PBEsol+DMFT predicts that V₃Ag (No. 223) has an electronic specific-heat coefficient γ of 40.28 mJ/(mol K²).
PBEsol+DMFT gives MoPt₂ (No. 71) (-1.6% biaxial strain in the (100) plane) an electronic specific-heat coefficient γ of 4.752 mJ/(mol K²).
PBEsol+DMFT predicts that TaRh₂Al (No. 123) has an electronic specific-heat coefficient γ of 4.700 mJ/(mol K²).
PBEsol+DMFT gives MoAlO₂ (No. 166) an electronic specific-heat coefficient γ of 3.240 mJ/(mol K²).
PBEsol+DMFT predicts that a (001) film of HfCrP (about 8 Å thick, with Zr for the outermost Hf) has an electronic specific-heat coefficient γ of 7.434 mJ/(mol K²).
PBEsol+DMFT gives Fe2C (I4/mcm) (on the lattice of Fe2B) an electronic specific-heat coefficient γ of 35.61 mJ/(mol K²).
PBEsol+DMFT predicts that ZrNbSi (No. 189) has an electronic specific-heat coefficient γ of 9.714 mJ/(mol K²).
PBEsol+DMFT gives the (100) surface of Ru2Ir3Co2 (C2/m) (13.0 Å film) an electronic specific-heat coefficient γ of 39.235 mJ/(mol K²).
PBEsol+DMFT predicts that Y₃TiB₈ (No. 191) has an electronic specific-heat coefficient γ of 11.59 mJ/(mol K²).
PBEsol+DMFT predicts that TiFe₄Au (No. 216) has an electronic specific-heat coefficient γ of 182.70 mJ/(mol K²).
PBEsol+DMFT gives Hf₂Ti₂Al₃ (No. 191) (-1.5% uniaxial strain along [1-100]) an electronic specific-heat coefficient γ of 9.765 mJ/(mol K²).
PBEsol+DMFT predicts that TiNiCuAl (No. 216) (at 8 GPa) has an electronic specific-heat coefficient γ of 5.124 mJ/(mol K²).